| crystal | space group | theory | powder d [pm/V] | largest d with pump and harmonic polarised alike [pm/V] | Miller ratio [pm/V] |
|---|---|---|---|---|---|
| Cu2ZnTiS4 | No. 121 | r2SCAN meta-GGA | 55.6 | 76.0 | 0.079 |